First-principles data

| crystal | space group | functional | remark | relative energy E_rel (reference: R3m structure) [meV per atom] |
|---|---|---|---|---|
| MgZnS2 | P-4m2 | HSE | doubtful: it includes the strain energy of another functional's geometry | -1.97 |